Simulation summary

According to optB88-vdW, Co2 Cu1 Ni1 in P4/mmm has a cell volume (Z = 1) of 44.63 Å³.
At the MS2 level, CaF2 in Fm-3m shows a conventional cell volume (Z = 4) of 162.6 Å³ and a volume per atom of 13.55 Å³.